| crystal | method | remark | result |
|---|---|---|---|
| hexagonal CdS(10-10) on top of SrH2(100) | r2SCAN+rVV10 | - | work of separation 1.00 J/m²; shortest distance across 1.85 Å; interface dipole 0.85 eV |
| FePt(100) on top of Ag2O3(110) | r2SCAN+rVV10 | this method failed a lab check: work of separation | work of separation 5.31 J/m² |
| LuNbO4(010) on top of Lu2O3(100) | r2SCAN+rVV10 | - | work of separation 1.86 J/m²; shortest distance across 2.13 Å; interface dipole 0.112 eV |
| Fm-3m CaO(100) on R-3m RbHoSe2(11-20) | r2SCAN+rVV10 | - | work of separation 0.644 J/m²; shortest distance across 2.22 Å; interface dipole -1.42 eV |
| La2Si2O7(011) on top of Bi2MoO6(100) | r2SCAN+rVV10 | - | work of separation 1.19 J/m²; shortest distance across 2.11 Å; interface dipole -1.63 eV |
| Au(001) coating on WO3(−101) | r2SCAN+rVV10 | this method failed a lab check: a work of adhesion's change between two substrates | work of separation 0.47 J/m²; work of adhesion (at most twice the metal's surface energy) 0.47 J/m²; contact angle 131 degrees |
| Pnma SrHfO3(010) on R-3m LaCuO2(01-12) | r2SCAN+rVV10 | - | work of separation 1.39 J/m²; shortest distance across 2.13 Å; interface dipole 1.01 eV |
| CuPd(110) coating on N-terminated ε-TaN-type TaN(11−21) | r2SCAN+rVV10 | - | work of separation 2.82 J/m²; work of adhesion (at most twice the metal's surface energy) 2.82 J/m²; contact angle 64 degrees; spacing 1.60 Å |